DFT results

r2SCAN+rVV10 run on Ga2TeSeS (Cc), at 600 K finished: κ_L,a = 1.2 W/mK, lattice thermal conductivity κ_l in the b direction = 0.90 W/mK, κ_L along c = 1.5 W/mK
DFT (r2SCAN) run on monoclinic CuCaP2O7 (P21/c), T = 600 K finished: κ_L,a = 1.4 W/mK, lattice thermal conductivity κ_l in the b direction = 2.1 W/mK, κ_L along c = 1.8 W/mK
r2SCAN+rVV10 run on Cs3RbK2Bi2 (P3m1), at 300 K finished: lattice contribution to the thermal conductivity = 0.42 W/mK, lattice thermal conductivity without isotope scattering = 0.42 W/mK, lattice thermal conductivity at a grain size of 100 nm = 0.35 W/mK, thermal diffusivity α (lattice only) = 0.51 mm²/s, heat capacity at constant volume (C_v) = 0.81 MJ/(m³ K), heat-capacity-weighted phonon–phonon linewidth in per cent of frequency = 5.0
DFT (r2SCAN) run on petedunnite (ZnCaSi2O6) (C2/c), T = 300 K finished: lattice contribution to the thermal conductivity = 5.2 W/mK, lattice thermal conductivity without isotope scattering = 5.3 W/mK, lattice thermal conductivity at a grain size of 100 nm = 4.1 W/mK, thermal diffusivity α (lattice only) = 2.1 mm²/s, heat capacity at constant volume (C_v) = 2.55 MJ/(m³ K), heat-capacity-weighted phonon–phonon linewidth in per cent of frequency = 2.0